- Ga3Nb10Sn3 (Fmm2): r2SCAN meta-GGA ħω_p 2.84 eV, root-mean-square Fermi velocity 2.95 ×10⁵ m/s, ρλ 20.0 ×10⁻¹⁶ Ω m², lowest free-carrier plasma energy 2.28 eV, largest principal value of ωp 3.65 eV, ρλ product along the best axis 15.1 ×10⁻¹⁶ Ω m²
- GaMnTi2 (P4/mmm): r2SCAN meta-GGA ħω_p 2.56 eV, root-mean-square Fermi velocity 3.48 ×10⁵ m/s, ρλ 28.8 ×10⁻¹⁶ Ω m², lowest free-carrier plasma energy 2.47 eV, largest principal value of ωp 2.72 eV, ρλ product along the best axis 23.1 ×10⁻¹⁶ Ω m²
- Ag5BrCl5 (C2/m): r2SCAN meta-GGA ħω_p 1.98 eV, root-mean-square Fermi velocity 3.13 ×10⁵ m/s, ρλ 40.6 ×10⁻¹⁶ Ω m², lowest free-carrier plasma energy 0.28 eV, largest principal value of ωp 3.14 eV, ρλ product along the best axis 16.3 ×10⁻¹⁶ Ω m²
- Y3Mg3AuAl2 (P-62m): r2SCAN meta-GGA ħω_p 3.03 eV, root-mean-square Fermi velocity 4.54 ×10⁵ m/s, ρλ 26.2 ×10⁻¹⁶ Ω m², lowest free-carrier plasma energy 1.83 eV, largest principal value of ωp 4.57 eV, ρλ product along the best axis 11.4 ×10⁻¹⁶ Ω m²
- AlCu2Mg6 (Immm): r2SCAN meta-GGA ħω_p 4.61 eV, root-mean-square Fermi velocity 7.06 ×10⁵ m/s, ρλ 17.5 ×10⁻¹⁶ Ω m², lowest free-carrier plasma energy 4.59 eV, largest principal value of ωp 4.62 eV, ρλ product along the best axis 16.6 ×10⁻¹⁶ Ω m²
- BiSn4 (P2_1/c): r2SCAN+rVV10 ħω_p 6.46 eV, root-mean-square Fermi velocity 9.65 ×10⁵ m/s, ρλ 12.1 ×10⁻¹⁶ Ω m², lowest free-carrier plasma energy 6.29 eV, largest principal value of ωp 6.67 eV, ρλ product along the best axis 11.5 ×10⁻¹⁶ Ω m²
- Au2PdSn (F-43m): r2SCAN meta-GGA ħω_p 7.12 eV, root-mean-square Fermi velocity 9.46 ×10⁵ m/s, ρλ 10.5 ×10⁻¹⁶ Ω m²
- As3Ca2Ni4Sn (P-4m2): r2SCAN meta-GGA ħω_p 4.26 eV, root-mean-square Fermi velocity 4.51 ×10⁵ m/s, ρλ 12.7 ×10⁻¹⁶ Ω m², lowest free-carrier plasma energy 3.77 eV, largest principal value of ωp 4.49 eV, ρλ product along the best axis 11.6 ×10⁻¹⁶ Ω m²
- Zr4Pd7Ga6 (Im-3m): r2SCAN meta-GGA ħω_p 2.50 eV, root-mean-square Fermi velocity 2.85 ×10⁵ m/s, ρλ 23.4 ×10⁻¹⁶ Ω m²
- Au12Si7Y2 (P-3): r2SCAN meta-GGA ħω_p 3.24 eV, root-mean-square Fermi velocity 4.81 ×10⁵ m/s, ρλ 25.2 ×10⁻¹⁶ Ω m², lowest free-carrier plasma energy 2.74 eV, largest principal value of ωp 4.07 eV, ρλ product along the best axis 16.8 ×10⁻¹⁶ Ω m²
- Ni2SiZr2 (C2/c): r2SCAN meta-GGA ħω_p 2.96 eV, root-mean-square Fermi velocity 2.51 ×10⁵ m/s, ρλ 15.1 ×10⁻¹⁶ Ω m², lowest free-carrier plasma energy 2.61 eV, largest principal value of ωp 3.41 eV, ρλ product along the best axis 12.1 ×10⁻¹⁶ Ω m²
- ordered Hf0.25Zr0.75Mn2 (R3m): r2SCAN meta-GGA ħω_p 2.04 eV, root-mean-square Fermi velocity 1.94 ×10⁵ m/s, ρλ 24.7 ×10⁻¹⁶ Ω m², lowest free-carrier plasma energy 1.84 eV, largest principal value of ωp 2.13 eV, ρλ product along the best axis 23.0 ×10⁻¹⁶ Ω m²
- CaAg5In7 (Imm2): r2SCAN meta-GGA ħω_p 4.83 eV, root-mean-square Fermi velocity 8.13 ×10⁵ m/s, ρλ 18.4 ×10⁻¹⁶ Ω m², lowest free-carrier plasma energy 4.79 eV, largest principal value of ωp 4.87 eV, ρλ product along the best axis 17.8 ×10⁻¹⁶ Ω m²
- AuCrSe3Sn (Cmcm): r2SCAN meta-GGA ħω_p 1.38 eV, root-mean-square Fermi velocity 2.71 ×10⁵ m/s, ρλ 76.9 ×10⁻¹⁶ Ω m², lowest free-carrier plasma energy 0.87 eV, largest principal value of ωp 2.00 eV, ρλ product along the best axis 41.7 ×10⁻¹⁶ Ω m²
- In3Pt12W (P4/mmm): r2SCAN meta-GGA ħω_p 2.45 eV, root-mean-square Fermi velocity 2.74 ×10⁵ m/s, ρλ 25.6 ×10⁻¹⁶ Ω m², lowest free-carrier plasma energy 2.01 eV, largest principal value of ωp 2.65 eV, ρλ product along the best axis 21.8 ×10⁻¹⁶ Ω m²
- Zr2NbRh5 (Pbam): r2SCAN meta-GGA ħω_p 2.96 eV, root-mean-square Fermi velocity 3.56 ×10⁵ m/s, ρλ 22.1 ×10⁻¹⁶ Ω m², lowest free-carrier plasma energy 2.74 eV, largest principal value of ωp 3.35 eV, ρλ product along the best axis 18.1 ×10⁻¹⁶ Ω m²
- Al2Au4Pu3 (C2/m): r2SCAN meta-GGA ħω_p 1.81 eV, root-mean-square Fermi velocity 1.84 ×10⁵ m/s, ρλ 31.5 ×10⁻¹⁶ Ω m², lowest free-carrier plasma energy 1.39 eV, largest principal value of ωp 2.28 eV, ρλ product along the best axis 21.7 ×10⁻¹⁶ Ω m²
- BeFe2P (Fm-3m): r2SCAN meta-GGA ħω_p 5.71 eV, root-mean-square Fermi velocity 4.16 ×10⁵ m/s, ρλ 7.51 ×10⁻¹⁶ Ω m²
- ZrGa2 (Imma): r2SCAN meta-GGA ħω_p 2.74 eV, root-mean-square Fermi velocity 5.80 ×10⁵ m/s, ρλ 41.4 ×10⁻¹⁶ Ω m², lowest free-carrier plasma energy 2.58 eV, largest principal value of ωp 2.84 eV, ρλ product along the best axis 37.0 ×10⁻¹⁶ Ω m²
- Ag2Ge4NbZr (P4mm): r2SCAN meta-GGA ħω_p 3.18 eV, root-mean-square Fermi velocity 5.20 ×10⁵ m/s, ρλ 27.5 ×10⁻¹⁶ Ω m², lowest free-carrier plasma energy 2.16 eV, largest principal value of ωp 3.58 eV, ρλ product along the best axis 21.9 ×10⁻¹⁶ Ω m²
- Ag3AuSb4Sr2 (P-4m2): r2SCAN+rVV10 ħω_p 4.39 eV, root-mean-square Fermi velocity 8.71 ×10⁵ m/s, ρλ 23.3 ×10⁻¹⁶ Ω m², lowest free-carrier plasma energy 1.75 eV, largest principal value of ωp 5.23 eV, ρλ product along the best axis 16.6 ×10⁻¹⁶ Ω m²
- La2MnPt4Ge3 (P-4m2): r2SCAN meta-GGA ħω_p 2.92 eV, root-mean-square Fermi velocity 3.96 ×10⁵ m/s, ρλ 24.4 ×10⁻¹⁶ Ω m², lowest free-carrier plasma energy 1.61 eV, largest principal value of ωp 3.39 eV, ρλ product along the best axis 18.9 ×10⁻¹⁶ Ω m²
- ordered Ba0.5Ca0.5Cu5 (Pmmm): r2SCAN meta-GGA ħω_p 4.41 eV, root-mean-square Fermi velocity 5.01 ×10⁵ m/s, ρλ 14.5 ×10⁻¹⁶ Ω m², lowest free-carrier plasma energy 3.57 eV, largest principal value of ωp 5.61 eV, ρλ product along the best axis 10.2 ×10⁻¹⁶ Ω m²
- Nb6Mo5Pd (Immm): r2SCAN meta-GGA ħω_p 4.38 eV, root-mean-square Fermi velocity 4.93 ×10⁵ m/s, ρλ 13.8 ×10⁻¹⁶ Ω m², lowest free-carrier plasma energy 4.07 eV, largest principal value of ωp 4.87 eV, ρλ product along the best axis 11.8 ×10⁻¹⁶ Ω m²
- AuIn (Cmcm): r2SCAN meta-GGA ħω_p 7.47 eV, root-mean-square Fermi velocity 12.6 ×10⁵ m/s, ρλ 11.5 ×10⁻¹⁶ Ω m², lowest free-carrier plasma energy 6.93 eV, largest principal value of ωp 8.16 eV, ρλ product along the best axis 9.91 ×10⁻¹⁶ Ω m²
- Ca3Ru4Si4 (I-43m): r2SCAN meta-GGA ħω_p 1.76 eV, root-mean-square Fermi velocity 3.13 ×10⁵ m/s, ρλ 51.7 ×10⁻¹⁶ Ω m²
- BCoRh2Y (P4/mmm): r2SCAN meta-GGA ħω_p 2.96 eV, root-mean-square Fermi velocity 3.83 ×10⁵ m/s, ρλ 24.1 ×10⁻¹⁶ Ω m², lowest free-carrier plasma energy 2.70 eV, largest principal value of ωp 3.41 eV, ρλ product along the best axis 15.9 ×10⁻¹⁶ Ω m²
- Ag2Pd3Sn (Cmmm): r2SCAN meta-GGA ħω_p 5.62 eV, root-mean-square Fermi velocity 9.02 ×10⁵ m/s, ρλ 14.6 ×10⁻¹⁶ Ω m², lowest free-carrier plasma energy 4.45 eV, largest principal value of ωp 7.03 eV, ρλ product along the best axis 9.72 ×10⁻¹⁶ Ω m²
- Zr4MnFe3 (P4/mmm): r2SCAN meta-GGA ħω_p 4.76 eV, root-mean-square Fermi velocity 3.96 ×10⁵ m/s, ρλ 9.84 ×10⁻¹⁶ Ω m², lowest free-carrier plasma energy 4.10 eV, largest principal value of ωp 5.05 eV, ρλ product along the best axis 8.26 ×10⁻¹⁶ Ω m²
- AuIn2Te (R-3m): r2SCAN+rVV10 ħω_p 6.07 eV, root-mean-square Fermi velocity 9.68 ×10⁵ m/s, ρλ 13.8 ×10⁻¹⁶ Ω m², lowest free-carrier plasma energy 5.79 eV, largest principal value of ωp 6.20 eV, ρλ product along the best axis 13.4 ×10⁻¹⁶ Ω m²
- Pd2Zn7Zr3 (R-3m): r2SCAN meta-GGA ħω_p 3.45 eV, root-mean-square Fermi velocity 3.73 ×10⁵ m/s, ρλ 16.3 ×10⁻¹⁶ Ω m², lowest free-carrier plasma energy 3.32 eV, largest principal value of ωp 3.70 eV, ρλ product along the best axis 14.9 ×10⁻¹⁶ Ω m²
- AgGa6Al (P-1): r2SCAN meta-GGA ħω_p 6.62 eV, root-mean-square Fermi velocity 9.69 ×10⁵ m/s, ρλ 11.7 ×10⁻¹⁶ Ω m², lowest free-carrier plasma energy 5.65 eV, largest principal value of ωp 7.15 eV, ρλ product along the best axis 10.4 ×10⁻¹⁶ Ω m²